Calculated properties

crystal, space group, case, theory, remark, result
SrLa2O4, C2/m, -, r²SCAN+D3(BJ), -, lowest zone-center optical phonon frequency (negative if imaginary) 38.69 cm^-1
Pt2Te3, R-3m, -, r²SCAN+rVV10, -, formation energy -0.41 eV atom⁻¹
MoP(0001) (P-6m2) on top of Ge4As2Te7(0001) (R-3m), -, -, r²SCAN+rVV10, this method failed a lab check: work of separation, ideal work of separation (W_sep) 2.94 J/m2
W2Mo, Cmmm, -, PBEsol, -, electronic density of states near the Fermi level (within about 0.2 eV) 0.505 states/eV per atom; free-carrier plasma energy averaged over all directions 7.418 eV; mean ρ0 × λ over crystal directions 7.808 10⁻¹⁶ Ω m²
zinc oxide, P63mc, hydrogen in an interstitial position, HSE06, -, E(+/0) - E_VBM 2.41 eV; E_CBM - E(+/0) 0.03 eV
ScFe6Ga6, Immm, -, r2SCAN, -, largest site-resolved magnetic moment 2.43 μB; magnetic polarization J 0.84 T; abs(P(EF)) 53 %; min(E_non-FM) − EFM 7 meV per magnetic atom
Ba3Ti2O7, I4/mmm, -, optB86b-vdW+U, doubtful, reciprocal of the direction-averaged inverse hole effective mass 5.360 m₀
CuNpF6, P-1, -, r2SCAN, -, magnetic polarization J 0.20 T
Ba3B6O11F2, P21, -, r2SCAN, -, modulus of rigidity (G) 46.7 GPa; Young's modulus 120 GPa; Poisson's ratio 0.29; ρ 4.31 g/cc; hydrostatic bulk modulus 90.1 GPa; universal anisotropy index A^U 1.1
Mg5Au4Ga4, I4/m, -, r2SCAN, -, Au 5d PDOS at EF (states/eV/Au atom) 0.065; Ga 4s PDOS at EF (states/eV/Ga atom) 0.11; Ga 4p PDOS at EF (states/eV/Ga atom) 0.38
Cs2In2Cl5, Imma, -, r²SCAN+rVV10, -, average Bader charge of Cs 0.88 e; average Bader charge of In 0.98 e; average Bader charge of Cl -0.75 e
EuYBiAuO6, P1, -, r2SCAN, -, modulus of rigidity (G) 44.7 GPa; Young's modulus 119 GPa
Mg2ZrPd3, P4/mmm, -, r2SCAN, -, magnetic moment per atom 0.00 μB/atom
ZrCuGe, Pnma, -, r2SCAN, -, σ_abs/V for a small spherical nanoparticle in water at λ = 400–700 nm 13 μm²/μm³; σ_abs/V for a small spherical nanoparticle in water at λ = 700–1350 nm 5.5 μm²/μm³
"GaN(100) (F-43m) covered by MgSe(100) (Fm-3m), fit 2", -, -, r²SCAN+rVV10 with HSE06 band edges, -, ΔEv (MgSe relative to GaN) 0.811 eV; ΔEc (MgSe relative to GaN) 0.344 eV
RbCuZrSe3, Cmcm, -, r²SCAN+rVV10, -, ρ 5.28 g/cc; signed distance to the hull of all other phases (positive above) -67 meV atom⁻¹; E_coh 4.49 eV atom⁻¹